{"compound": "Sc4BiSe3", "space_group": "I4/mmm", "method": "hybrid DFT (HSE06)", "conventional cell volume [Å³]": 351.0, "number of formula units Z": 2}
{"compound": "ZnHg2BiI3", "space_group": "Pm", "method": "DFT (PBEsol)", "conventional cell volume [Å³]": 277.5, "number of formula units Z": 1}
{"compound": "Sr2CaCu", "space_group": "P4mm", "method": "MS-B86bl", "conventional cell volume [Å³]": 155.4, "number of atoms in the cell": 4}
{"compound": "MgSc2Pd4Sn", "space_group": "R-3m", "method": "DFT (PBEsol)", "conventional cell volume (hexagonal axes, Z = 3) [Å³]": 403.0}
{"compound": "NiAs-type titanium arsenide", "space_group": "P63/mmc", "method": "hybrid DFT (HSE06)", "conventional cell volume [Å³]": 69.44, "number of formula units Z": 2}
{"compound": "ScPdSn", "space_group": "F-43m", "method": "DFT (PBEsol)", "conventional cell volume [Å³]": 253.2, "number of atoms in the cell": 12}
{"compound": "SrY2Si6", "space_group": "I41/amd", "method": "DFT (r2SCAN)", "conventional cell volume (Z = 4) [Å³]": 734.4}
{"compound": "La3P2S", "space_group": "P-3m1", "method": "DFT (PBEsol)", "conventional cell volume (Z = 1) [Å³]": 156.1}
{"compound": "TaAl14", "space_group": "P42/mnm", "method": "DFT (r2SCAN)", "conventional cell volume (30 atoms) [Å³]": 489.9}
{"compound": "AgAsS2", "space_group": "Cc", "method": "r²SCAN+rVV10", "conventional cell volume [Å³]": 332.0, "number of atoms in the cell": 16}
{"compound": "Cd3Mg3Se5Te", "space_group": "Cm", "method": "DFT (r2SCAN)", "conventional cell volume (Z = 2) [Å³]": 686.9}
{"compound": "CoMn3Ni4", "space_group": "P4/mmm", "method": "DFT (PBEsol)", "remark": "not the ground state", "conventional cell volume [Å³]": 83.96, "number of formula units Z": 1}